Computed values

Q: What does rev-vdW-DF2 give for ordered PbS0.5Se0.5 in P4/nmm, no. 129?
A: The cell volume V is 223.5 Å³, the number of atoms in the cell is 8 and the volume per atom is 27.93 Å³.

Q: What does r2SCAN+U+rVV10 give for NaNiWCl6 in P2221?
A: The cell volume V (Z = 2) is 429.3 Å³.

Q: What does MACE-MPA-0 (machine-learned potential) give for RbKTe3 in Cmc21, no. 36?
A: The cell volume V is 854.1 Å³ and the number of formula units Z is 4.

Task: estimate the r2SCAN result for Cs2PdH4 in P42/mnm.
Answer: cell volume V (14 atoms) 343.2 Å³ and volume per atom 24.51 Å³

Task: estimate the r2SCAN result for LiAlTiO4 in P4322, no. 95.
Answer: cell volume V (Z = 4) 272.7 Å³ and volume per atom 9.740 Å³

Task: estimate the PET-OMat-S (machine-learned potential) result for NiCu3Al4 in Pmmm, no. 47.
Answer: cell volume V 102.8 Å³ and number of atoms in the cell 8

Q: What does PET-OMat-S (machine-learned potential) give for Ir2PtCo3 in P4/mmm, no. 123?
A: The cell volume V (6 atoms) is 77.03 Å³ and the volume per atom is 12.84 Å³.

Task: estimate the AM05 result for SrNiAgSi2 in F222, no. 22.
Answer: cell volume V (Z = 4) 354.5 Å³